* Ba2RhPt (R3m): r2SCAN+rVV10 absorption of a small sphere in water (400 to 700 nm) 18 μm²/μm³, absorption of a small sphere in water (700 to 1350 nm) 5.0 μm²/μm³
* WCrZn2O6 (No. 14): r2SCAN+U field gradient Vzz (Zn) -5.02 ×10²¹ V/m², field gradient's asymmetry (Zn) 0.45, quadrupole coupling size (Zn) 14.8 MHz, highest NQR line (Zn) 4.28 MHz, field gradient Vzz (Cr) 2.73 ×10²¹ V/m², field gradient's asymmetry (Cr) 0.68
* gamma-eucryptite (AlLiSiO4), absolute temperature 300 K: r2SCAN lattice thermal conductivity (a) 6.6 W/(m K), lattice thermal conductivity (b) 9.7 W/(m K), lattice thermal conductivity (c) 7.6 W/(m K)
* GaAlPt2Mg2 (No. 187), 1:1 superlattice: PET-OMat-S (machine-learned potential) formation energy -0.74 eV/atom